compound & symmetry & theory & unit cell volume [Å³] & number of formula units Z \\
\hline
BaNNa & P2$_1$3 & r2SCAN & 261.1 & 4 \\